Computed values

Q: What does r²SCAN+rVV10 give for tetragonal Li2PtAu (I4/mmm, tetragonal)?
A: The total magnetic moment is 0.00 μB/formula unit.

Task: estimate the rev-vdW-DF2+SOC result for U2Pt2In (P4/mbm) (remark: not the ground state).
Answer: total magnetic moment 2.56 μB/formula unit

Q: What does r²SCAN+U give for monoclinic CrVO5 (C2, monoclinic)?
A: The total magnetic moment is 1.00 μB/formula unit.

Q: What does DFT-r2SCAN give for tetragonal Sc2RhAl (P4/mmm, tetragonal)?
A: The total magnetic moment is 0.00 μB/formula unit.

Task: estimate the r²SCAN+rVV10 result for trigonal LiScTe2 (P-3m1, trigonal).
Answer: total magnetic moment 0.00 μB/formula unit

Task: estimate the DFT-HSE06 result for trigonal Tl2CrF6 (P-3m1, trigonal) (remark: other calculations of this phase find no net moment).
Answer: total magnetic moment 2.00 μB/formula unit

Task: estimate the DFT-r2SCAN result for tetragonal Mn3Ru3In2C2 (P4mm, tetragonal) (remark: another spin order may be lower).
Answer: total magnetic moment 8.54 μB/formula unit

Q: What does r²SCAN+rVV10 give for monoclinic Tl2PdI4Br2 (Pc, monoclinic)?
A: The total magnetic moment is 0.00 μB/formula unit.

Task: estimate the r²SCAN+rVV10 result for BaGa2SnSe6 (P1).
Answer: total magnetic moment 0.00 μB/formula unit

Task: estimate the vdW-DF-cx result for Co4Ti3Al (Im-3m) (remark: another spin order may be lower).
Answer: total magnetic moment 1.89 μB/formula unit

Task: estimate the DFT (LDA) result for cubic Tm4CdHgS8 (F-43m, cubic) (remark: another spin order may be lower).
Answer: total magnetic moment 7.48 μB/formula unit

Task: estimate the r²SCAN+U result for PbMo2O8 (I-4).
Answer: total magnetic moment 0.00 μB/formula unit

Q: What does DFT-r2SCAN give for tetragonal HfNbMn2 (P4/mmm, tetragonal) (remark: other calculations of this phase find no net moment)?
A: The total magnetic moment is 0.52 μB/formula unit.

Task: estimate the DFT-r2SCAN result for cubic MgTiIr2 (Fm-3m, cubic).
Answer: total magnetic moment 0.00 μB/formula unit

Q: What does DFT-PBEsol give for TaNb3Fe4Co4Ga4 (P-43m) (remark: another spin order may be lower)?
A: The total magnetic moment is 4.00 μB/formula unit.

Q: What does DFT-r2SCAN give for monoclinic Ga4SiO8 (C2/m, monoclinic)?
A: The total magnetic moment is 0.00 μB/formula unit.